Simulation summary

cubic K3NbS4 [#217] by r2SCAN → volume of the unit cell (16 atoms) 466.7 Å³
tetragonal LaAg2GeSi [#107] by PBEsol → unit cell volume 196.3 Å³, number of atoms in the cell 10
Cd2Zn3Te5 [R3m] by PBEsol → conventional cell volume (hexagonal axes, 30 atoms) 911.5 Å³, volume per atom 30.38 Å³
orthorhombic ordered Hf0.5Ti1.5N [#38] by PBEsol → volume of the conventional unit cell (12 atoms) 153.6 Å³, volume per atom 12.80 Å³
Zn6GaSb [P-6m2] by PBE → unit-cell volume 145.7 Å³, number of atoms in the cell 8
Pb2ZrTiO6 [Pmm2] by SevenNet-0 (machine-learned potential) → unit cell volume 145.0 Å³, number of atoms in the cell 10
PbFCl-type YOCl by r2SCAN+D4 → unit-cell volume 100.4 Å³, number of atoms in the cell 6, volume per atom 16.74 Å³
monoclinic SrGa4O7 [#15] by PBEsol → unit cell volume 681.7 Å³, number of formula units Z 4, volume per atom 14.20 Å³
tetragonal AgZn2InO4 [#121] by HISS → unit cell volume 218.1 Å³, number of formula units Z 2
orthorhombic BiZn2IrO8 [#65] by r2SCAN → unit-cell volume 276.7 Å³, number of atoms in the cell 24
Ti3VFe2C [Fd-3m] by r2SCAN → volume of the conventional unit cell 1457 Å³, number of formula units Z 16, volume per atom 13.01 Å³
Ag2Sn [Cmcm] by r2SCAN → volume of the conventional unit cell 237.3 Å³, number of formula units Z 4
LuB2C2 [P4/mbm] by PBE → volume of the unit cell 97.80 Å³, number of atoms in the cell 10
cryolite-type Na3LuF6 by r2SCAN → cell volume 274.4 Å³, number of atoms in the cell 20, volume per atom 13.72 Å³
rhombohedral MgZn3Se3Te [#160] by r2SCAN → conventional cell volume (hexagonal axes) 601.9 Å³, number of formula units Z 3, volume per atom 25.08 Å³
monoclinic Zn3Al [#12] by r2SCAN → unit-cell volume (Z = 2) 119.3 Å³